DFT results

According to r2SCAN+rVV10, In2LiAsTe2 (No. 115) has a net magnetization of 0.00 μ_B/atom.

According to r2SCAN, the (102) surface of Au2NiAl (P4mm) (no spin) has a surface energy σ of 1.27 J/m².

At the r2SCAN shifted to the HSE06 gap level, RuSeS (No. 198) shows a RI (long-wavelength limit) of 3.68, a high-frequency dielectric constant ε_∞ of 13.5, a n(589 nm) of 4.22, an energy at which direct absorption first reaches 1 per micrometre of 2.21 eV, a theoretical optical absorption onset relative to E_g of 0.78 eV and an energy at which direct absorption first reaches 10 per micrometre of 2.71 eV.

According to r2SCAN+rVV10, Cr2PtO8 (No. 12) (T = 300 K) has a cutoff frequency for 50% of the phonon heat transport in 100 nm grains of 65 cm-1 and a cutoff frequency for 90% of the phonon heat transport in 100 nm grains of 231 cm-1.

At the r2SCAN+rVV10 level, P63/mmc magnesium(0001) grown on F-43m ScPdSb(110) (remark: this method failed a lab check: work of separation) shows a W_sep of 1.56 J/m².

According to r2SCAN+rVV10 shifted to the HSE06 gap, C7H9N (No. 43) has an index of refraction for a-polarized light (589 nm) of 1.53, an index of refraction for b-polarized light (589 nm) of 1.83 and a n_c(589 nm) of 1.81.

According to HSE06, Re2CrCaNa2B6P12 (No. 8) has a density of 4.64 g/cm3 and an energy relative to competing phases of 118 meV atom⁻¹.

At the r2SCAN+rVV10 level, Bi5HfLa3(0001) (No. 193) (outermost layer half a plane of HfBi2, subsurface La3Bi3) shows a shift of the outer Hf atoms toward the vacuum, relative to the slab midplane of -0.40 angstrom and a shift of the outer Bi atoms toward the vacuum, relative to the slab midplane of -0.17 angstrom.

According to OFR2, Al2GaIn2N5 (No. 119) has an atomic volume of 12.5 Å³/atom.

At the r2SCAN level, Ca(N3)2 (Fddd) shows a relative change in cell parameter a (%) for a relative volume change of 1% of 0.20, a percent change in lattice parameter b per 1% change in volume of 0.19 and a percentage change in lattice constant c for a volume change of 1% of 0.60.

According to r2SCAN with HSE06 band edges, a Se interstitial in ScAgSe2 (No. 164) (growth conditions most conducive to defect formation) has a defect formation energy with E_F halfway between the VBM and CBM of 2.26 eV.

At the r2SCAN level, Hf2ZrN4 (Cmcm) shows an energy above the hull (EAH) of 0.0 meV atom⁻¹, a cohesive energy per atom of 7.22 eV/atom, a density of 9.99 g/cm3 and a heat of formation with spin-orbit effects included of -1.855 eV/atom.

According to r2SCAN with HSE06 band edges, N on the O site in Hf3GeO8 (No. 215) (Wyckoff site 4e at 0.2, 0.2, 0.2, growth conditions giving the lowest defect formation energy) (remark: further charges may be stable) has a charge-state 0 formation energy (E_F at the VB maximum) of 3.23 eV and a charge-state -1 formation energy (E_F at the VB maximum) of 4.85 eV.

According to MACE-MPA-0 (machine-learned potential), Ti2HfGeO8 (No. 65) has a formation energy of -2.93 eV/atom.

According to r2SCANh, Sn8Zn3Cd4NiSb16 (No. 82) has a theoretical band-gap energy of 0.00 eV.

At the r2SCAN level, HfTiNi4Al2 (P4/mmm) shows an average atomic basin volume of hafnium from Bader analysis of 12.8 Å3, an average atomic basin volume of titanium from Bader analysis of 9.4 Å3, an average atomic basin volume of nickel from Bader analysis of 16.7 Å3 and an average atomic basin volume of aluminum from Bader analysis of 8.1 Å3.